Experiment gives LiNbO3 (R3c) an electronic permittivity of 4.5 (single crystal, at 1060 nm, square of refractive index at 1.06 um). With HSE06 with independent particles, we obtain for ilmenite LiNbO₃ (wavelength: 589) a HSE06 absorption coefficient at 589 nm of 0 per μm, an electronic dielectric constant ε∞ (HSE06, IPA) of 4.12 and an Abbe number from the HSE06 band structure of 35.0.